compound; symmetry; method; result
orthorhombic MgGaSb; Pnma, No. 62; r²SCAN; "phonon cutoff frequency 230 cm-1; first moment of the normalized phonon density of states 118 cm-1; Debye temperature θD from the average phonon frequency 226 K; max. phononic bandgap width 33 cm-1; energy of zero-point lattice vibrations 21.9 meV/atom; constant-volume specific heat capacity at 298 K 0.335 kJ/(kg K)"
tetragonal Nb4CoNi; I422, No. 97; r²SCAN; "phonon cutoff frequency 317 cm-1; first moment of the normalized phonon density of states 177 cm-1; Debye temperature θD from the average phonon frequency 340 K; max. phononic bandgap width 0 cm-1; energy of zero-point lattice vibrations 32.9 meV/atom; constant-volume specific heat capacity at 298 K 0.286 kJ/(kg K)"
inverse weberite ZnFeF5·2H2O; -; r2SCAN+U; "phonon cutoff frequency 3680 cm-1; highest longitudinal-optic mode frequency at the Brillouin zone centre 3680 cm-1; first moment of the normalized phonon density of states 720 cm-1; Debye temperature θD from the average phonon frequency 1382 K; max. phononic bandgap width 1876 cm-1; energy of zero-point lattice vibrations 133.9 meV/atom"
hexagonal MnTa4S8; P6_3/mmc, No. 194; r²SCAN; "phonon cutoff frequency 393 cm-1; first moment of the normalized phonon density of states 244 cm-1; Debye temperature θD from the average phonon frequency 468 K; max. phononic bandgap width 81 cm-1; energy of zero-point lattice vibrations 45.3 meV/atom; constant-volume specific heat capacity at 298 K 0.275 kJ/(kg K)"
Mn2In2O7; Fd-3m; r2SCAN+U; "phonon cutoff frequency 783 cm-1; first moment of the normalized phonon density of states 378 cm-1; Debye temperature θD from the average phonon frequency 726 K; max. phononic bandgap width 16 cm-1; energy of zero-point lattice vibrations 70.4 meV/atom; constant-volume specific heat capacity at 298 K 0.452 kJ/(kg K)"
tetragonal Ba2NiN2; I4/mmm, No. 139; r²SCAN; "phonon cutoff frequency 803 cm-1; highest longitudinal-optic mode frequency at the Brillouin zone centre 803 cm-1; first moment of the normalized phonon density of states 225 cm-1; Debye temperature θD from the average phonon frequency 432 K; max. phononic bandgap width 379 cm-1; energy of zero-point lattice vibrations 41.9 meV/atom"
In3O2F5; Pnma; r²SCAN; "phonon cutoff frequency 628 cm-1; highest longitudinal-optic mode frequency at the Brillouin zone centre 628 cm-1; first moment of the normalized phonon density of states 291 cm-1; Debye temperature θD from the average phonon frequency 558 K; max. phononic bandgap width 0 cm-1; energy of zero-point lattice vibrations 54.1 meV/atom"
Sr3P3N7; P2/c; r²SCAN; "phonon cutoff frequency 1169 cm-1; highest longitudinal-optic mode frequency at the Brillouin zone centre 1169 cm-1; first moment of the normalized phonon density of states 481 cm-1; Debye temperature θD from the average phonon frequency 923 K; max. phononic bandgap width 77 cm-1; energy of zero-point lattice vibrations 89.4 meV/atom"